potassium gold hydride (KAuH$_2$) (Immm, #71)
functional: r2SCAN meta-GGA
unit cell volume (16 atoms): 301.1 Å³

CaPt3P (I4mm)
functional: HSE06 hybrid DFT
unit cell volume: 173.6 Å³
number of formula units Z: 2
volume per atom: 17.36 Å³

RbPbCrF6 (P3)
functional: r2SCAN+U
unit cell volume (9 atoms): 138.2 Å³

indium aluminum nitride (InAl$_2$N$_3$) (I$\bar{4}$m2, #119)
functional: PET-OMat-S+D3(BJ) (machine-learned potential)
unit cell volume: 144.0 Å³
number of formula units Z: 2

V-Cu compound V$_5$Cu (Cmmm, #65)
functional: GGA-PBEsol
unit cell volume: 152.8 Å³
number of atoms in the cell: 12

cesium mercury chloride (CsHgCl$_3$) (Pmm2, #25)
functional: HSE06 hybrid DFT
unit cell volume: 167.2 Å³
number of formula units Z: 1
volume per atom: 33.45 Å³

zirconium niobium carbide (ZrNbC$_2$) (Pmmn, #59)
functional: MACE-MPA-0 (machine-learned potential)
unit cell volume (Z = 2): 97.92 Å³

hafnium niobium titanium silicide (HfNbTi$_2$Si$_4$) (Pmmm, #47)
functional: PET-MAD-S 1.6 (machine-learned potential)
unit cell volume (Z = 1): 124.6 Å³
volume per atom: 15.57 Å³

SnPt$_2$S$_3$Se$_3$ (P3m1, #156)
functional: HSE06+D3
unit cell volume: 192.1 Å³
number of formula units Z: 1

Ca2Mg3Pd (R-3m)
functional: SevenNet-l3i5 (machine-learned potential)
unit cell volume (hexagonal axes, 18 atoms): 442.3 Å³

nickel aluminum oxide (Ni$_2$Al$_2$O$_5$) (P$\bar{1}$, #2)
functional: r2SCAN+U
unit cell volume: 677.5 Å³
number of formula units Z: 8

Ru-Rh-Au compound RuRhAu$_2$ (I$\bar{4}$m2, #119)
functional: r2SCAN meta-GGA
unit cell volume (Z = 2): 123.5 Å³

Pt (Fm$\bar{3}$m, #225)
functional: GGA-PBE
unit cell volume (4 atoms): 62.73 Å³

rubidium lanthanum iridium oxide (Rb$_3$LaIrO$_6$) (C2, #5)
functional: r2SCAN meta-GGA
unit cell volume: 396.7 Å³
number of formula units Z: 2
volume per atom: 18.03 Å³

10H-ZnS (P6$_3$mc, #186)
functional: PET-MAD-S 1.6+D3(BJ) (machine-learned potential)
unit cell volume (Z = 10): 385.5 Å³

Ba-Ag-In compound Ba$_{12}$Ag$_6$In (Im$\bar{3}$, #204)
functional: r2SCAN meta-GGA
unit cell volume: 1615 Å³
number of formula units Z: 2

hafnium titanium palladium antimonide (Hf$_5$TiPdSb) (Pmm2, #25)
functional: GGA-PBEsol
unit cell volume: 155.5 Å³
number of atoms in the cell: 8
volume per atom: 19.43 Å³

barium strontium iodide (Ba$_2$SrI$_6$) (P$\bar{6}$2m, #189)
functional: vdW-DF-cx
unit cell volume (Z = 1): 351.6 Å³

Au-Cd-Pb compound Au$_6$CdPb (Pmm2, #25)
functional: HSE06 hybrid DFT
unit cell volume (Z = 1): 154.4 Å³
volume per atom: 19.30 Å³

Fe2AsBr (P-6m2)
functional: SevenNet-l3i5 (machine-learned potential)
unit cell volume (4 atoms): 66.49 Å³

silver copper palladium chloride (AgCu$_2$PdCl$_8$) (P2/m, #10)
functional: r2SCAN+rVV10
unit cell volume: 269.8 Å³
number of atoms in the cell: 12

yttrium scandium indium nitride (YSc$_2$InN$_4$) (R3m, #160)
functional: GGA-PBE
unit cell volume (hexagonal axes): 304.7 Å³
number of atoms in the cell: 24
volume per atom: 12.70 Å³

cubic perovskite RbVF$_3$
functional: MS-PBEl
unit cell volume: 76.64 Å³
number of atoms in the cell: 5

Al$_2$PAs (P$\bar{4}$m2, #115)
functional: AM05
unit cell volume (4 atoms): 86.86 Å³